Calculated properties

| Formula | Space group | System | Functional | Remark | Result |
|---|---|---|---|---|---|
| cesium gold chloride (Cs5AuCl4) | I4/mmm, tetragonal | - | PET-OMat-S (machine-learned potential) | - | lowest optical phonon frequency at Γ (imaginary shown as negative) 14.96 cm-1 |
| Hf2PbN | P63/mmc | - | DFT (PBEsol) | - | lowest optical phonon frequency at Γ (imaginary shown as negative) 44.27 cm-1 |
| Pt3Se4Te2 | P3m1, trigonal | under 0.5 GPa | rVV10 | - | lowest optical phonon frequency at Γ (imaginary shown as negative) 30.58 cm-1 |
| LuH2Cl | R-3m, rhombohedral | - | r2SCAN+D3(BJ) | doubtful | lowest optical phonon frequency at Γ (imaginary shown as negative) 53.47 cm-1 |
| AuZn2AlTe4 | I-42m | - | DFT (r2SCAN) | - | lowest optical phonon frequency at Γ (imaginary shown as negative) 33.57 cm-1 |
| In4N2PAs | Pm, monoclinic | - | PET-OMAD-S (machine-learned potential) | - | lowest optical phonon frequency at Γ (imaginary shown as negative) 41.25 cm-1 |
| Au-In compound Au3In | Pm-3m, cubic | - | SG4 | - | lowest optical phonon frequency at Γ (imaginary shown as negative) 59.20 cm-1 |
| Zr-Ir-Pd compound ZrIr2Pd | P4/mmm, tetragonal | - | DFT (r2SCAN) | - | lowest optical phonon frequency at Γ (imaginary shown as negative) 122.8 cm-1; phonon-induced electrical resistivity parallel to the basal plane at 300 K 11.01 μΩ·cm; phonon-limited electrical resistivity ρc at 300 K 12.83 μΩ·cm; dimensionless electron–phonon coupling λel-ph 0.309; conduction-electron mean free path at 300 K 9.708 nm |
| Sn3CSi2 | Imm2, orthorhombic | - | DFT (r2SCAN) | - | lowest optical phonon frequency at Γ (imaginary shown as negative) 29.57 cm-1 |
| Li2GaBS4 | I-4, tetragonal | - | DFT (r2SCAN) | - | lowest optical phonon frequency at Γ (imaginary shown as negative) 135.3 cm-1; average high-frequency dielectric constant 4.823; n∞ (orientational average) 2.196; birefringence (ne − no) 0.055 |
| Hf2TaNbC4 | Cmmm | - | PET-OMat-S (machine-learned potential) | - | lowest optical phonon frequency at Γ (imaginary shown as negative) 103.3 cm-1 |
| Ga5N2P3 | R3m, rhombohedral | - | DFT (PBEsol) | - | lowest optical phonon frequency at Γ (imaginary shown as negative) 57.89 cm-1 |
| Na2LiSbS4 | P-42m | - | DFT (r2SCAN) | - | lowest optical phonon frequency at Γ (imaginary shown as negative) 51.62 cm-1; average high-frequency dielectric constant 2.453; n∞ (orientational average) 1.566; birefringence (ne − no) 0.063 |
| SrCaNCl | R-3m, rhombohedral | - | DFT-LDA | - | lowest optical phonon frequency at Γ (imaginary shown as negative) 59.33 cm-1 |
| lithium magnesium lead selenide (Li2MgPbSe4) | I-4, tetragonal | - | SevenNet-l3i5 (machine-learned potential) | - | lowest optical phonon frequency at Γ (imaginary shown as negative) 61.27 cm-1 |
| purple plague (AuAl2) | Fm-3m, cubic | -1.5% biaxial strain parallel to (111), zero out-of-plane strain | HSEsol+SOC | - | lowest optical phonon frequency at Γ (imaginary shown as negative) 251.3 cm-1 |